First-principles data

Within HSE06, O5 Si1 V2 in Fddd (temperature: 600) is found to have a proportion of heat-carrying phonon scattering due to 4-phonon interactions at 600 K (Peierls-Boltzmann equation, HSE06 hybrid functional) of 10.9 % and a Λ50 at 600 K (phonon BTE, HSE06) of 9.5 nm.